DFT results

Task: estimate the r2SCAN+rVV10 result for the (1 0 1) face of NaPtGa2 (Pnma).
Answer: surface energy 0.86 J/m²

Task: estimate the r²SCAN result for the (1 1 0) face of KNd2NbO6 (P2_1/c).
Answer: surface energy 0.90 J/m²

Q: What does r²SCAN give for the (11-20) face of CuAu3Be4 (R3)?
A: The surface energy is 1.35 J/m².

Q: What does r²SCAN give for the (1 0 0) face of UCoGa5 (P4/mmm)?
A: The surface energy is 1.46 J/m².

Q: What does GGA-PBEsol give for the (110) surface of TiMnRhGe (F-43m) (6.3 Å film)?
A: The surface energy is 2.14 J/m².

Task: estimate the r²SCAN result for the (11-20) face of Li2AgGa2 (R-3m).
Answer: surface energy 0.71 J/m²

Task: estimate the r²SCAN result for the (110) surface of Ba3Ta4O12 (Im-3m) (ending in half a plane of Ba2Ta2O2 over 4 O).
Answer: surface energy 1.63 J/m²

Task: estimate the r²SCAN result for the (1 0 1) face of TlCuTiTe3 (P2_1/m).
Answer: surface energy 0.26 J/m²

Q: What does r2SCAN+SOC give for the (1 1 0) face of TiIrZn2 (F-43m) (6.5 Å slab) (remark: doubtful: the cell's symmetry or starting geometry may have kept it from a lower structure)?
A: The surface energy is 1.70 J/m².

Q: What does HISS give for the (11-20) face of AgCuAl4 (P3m1) (4.2 Å slab) (remark: doubtful: it includes the strain energy of another functional's geometry)?
A: The surface energy is 1.06 J/m².

Task: estimate the HSE result for the (0 0 1) face of Pd6Au5In (Immm) (18.7 Å slab) (remark: doubtful: it includes the strain energy of another functional's geometry).
Answer: surface energy 1.21 J/m²

Task: estimate the r2SCAN+U result for the (0001) surface of Y4Ni3HfO14 (R-3m) (no spin) (remark: may be polar).
Answer: surface energy 1.35 J/m²

Task: estimate the r²SCAN result for the (1 2 1) face of VAu4 (I4/m).
Answer: surface energy 1.08 J/m²

Q: What does r²SCAN give for the (10-10) face of hcp Co?
A: The surface energy is 2.37 J/m².
Experimentally, Co (β (HCP), P63/mmc) has a mean surface energy of 2.1 J/m².

Q: What does GGA-PBEsol give for the (110) surface of Hf2CrRh (P4/mmm) (6.8 Å film)?
A: The surface energy is 2.24 J/m².

Task: estimate the r²SCAN result for the (1 1 0) face of Y3GaS6 (Cmc2_1) (another cut of the same face).
Answer: surface energy 0.63 J/m²

Q: What does r²SCAN give for the (111) surface of La3Ge5 (Fdd2)?
A: The surface energy is 0.88 J/m².

Q: What does GGA-PBEsol give for the (0 0 1) face of PbVO3Cl (Pnma) (7.1 Å slab)?
A: The surface energy is 0.21 J/m².

Q: What does GGA-PBEsol give for the (11-20) face of Co3Al (P-6m2) (3.8 Å slab)?
A: The surface energy is 2.46 J/m².

Q: What does r²SCAN give for the (1 0 1) face of orthorhombic perovskite BaCeO3 (Pnma)?
A: The surface energy is 0.83 J/m².

Task: estimate the r²SCAN result for the (101) surface of Ti2Pt2GaSb (I-42d) (ending in half a plane of Pt over TiSb, Pt and TiGa).
Answer: surface energy 1.83 J/m²

Task: estimate the N12 result for the (10-10) surface of TiNbNi2Zn2 (P-3m1) (14.7 Å film) (remark: doubtful: it includes the strain energy of another functional's geometry).
Answer: surface energy 2.40 J/m²

Q: What does r²SCAN give for the (103) surface of KTeO3 (I4) (remark: perhaps lowered by a distortion)?
A: The surface energy is 0.38 J/m².

Q: What does r²SCAN give for the (10-10) surface of Sc3RhAl3Si2 (P-62m) (17.1 Å film)?
A: The surface energy is 1.54 J/m².